DFT results

orthorhombic rubidium sulfide Rb2S5 (space group No. 19), at 300 K by r2SCAN+rVV10 => frequency below which heat is carried (50%) 26 cm-1, frequency below which heat is carried (90%) 62 cm-1
tetragonal barium silver bromide BaAg2Br4 (space group No. 122) by r2SCAN+rVV10 shifted to the HSE06 gap => refractive index at long wavelengths 1.94, electronic permittivity 3.77, refractive index at 589 nm 1.99, birefringence at long wavelengths 0.033, birefringence at 589 nm 0.037, Abbe number 26
scheelite-type CaMoO4, p-type carriers by r2SCAN with spin–orbit coupling => highest power factor over relaxation time (300 K) 21 ×10¹⁰ W/(m K² s), highest power factor over relaxation time (600 K) 32 ×10¹⁰ W/(m K² s), highest power factor over relaxation time (900 K) 34 ×10¹⁰ W/(m K² s)
monoclinic Y-Cu-Al compound Y4CuAl (space group No. 15) by r²SCAN => magnetisation 0.10 T, spin polarisation at Fermi level 23 %